DFT results

formula, symmetry, case, method, remark, result
Mg1 N2 Zn2, P-3m1, "neutral V_{N}, N-rich growth conditions", DFT (r2SCAN), -, unrelaxed formation energy 1.81 eV
Ca2 S5 Sb2, P21/c, "V_{S}, 4e site, x = 0.5, y = 0.01, z = 0.65, in the growth limit that most favours the defect", r2SCAN+rVV10 with HSE06 band edges, further charges may be stable, formation energy with Fermi level at valence band top (charge +2) -0.41 eV; formation energy with Fermi level at valence band top (charge +1) 0.65 eV; formation energy with Fermi level at valence band top (charge 0) 1.10 eV
Sr2ZnO3, C2/c, -, DFT (r2SCAN), -, formation energy -2.53 eV/atom
As4 Si3, P-43m, "temperature: 600, carriers: holes, doping: 19", DFT (r2SCAN), -, mobility of holes at 600 K by AMSET along the second-best axis 117 cm²/(V s); share of polar phonons in the pure crystal's scattering of holes at 600 K 45 %; rate at which polar phonons scatter holes in the pure crystal at 600 K 13.8 per ps; mobility with 10¹⁹ holes per cm³ at 600 K by AMSET 74 cm²/(V s); conductivity with 10¹⁹ holes per cm³ at 600 K by AMSET 119 S/cm; peak power factor with holes at 600 K by AMSET along the best axis 125.6 μW/(cm K²)
Ca4 Cu3 Sb8, P-4m2, -, r2SCAN+rVV10, -, unscreened plasma energy of free electrons 4.44 eV; least unscreened plasma energy over polarisations 1.76 eV; lowest plasmon 2.76 eV; width of clear window above plasmon 0.00 eV; plasmonic quality −ε1/ε2 at 633 nm 1.1; sunlight absorbed by an opaque piece 36 %
Cu1 Ge2 In1 P4, I-42m, -, r2SCAN+rVV10, -, net magnetic moment 0.00 μB/atom
Hf2 Mo1 Zn1, P4/mmm, -, DFT (r2SCAN), -, shear modulus 51.8 GPa; Young's modulus 137 GPa; Poisson ratio 0.33; density 11.8 g/cm³; hydrostatic bulk modulus 130 GPa; universal anisotropy index 0.15
B19 TiAu martensite, -, -, DFT (r2SCAN), -, shear modulus 54 GPa